Computed values

Within r2SCAN meta-GGA, AuInSe2 (No. 121) is found to have a volume of the unit cell (16 atoms) of 462.9 Å³.

RuB2 (Pmmn) was studied in r2SCAN meta-GGA, where its volume of the unit cell equals 53.76 Å³ and its number of atoms in the cell equals 6.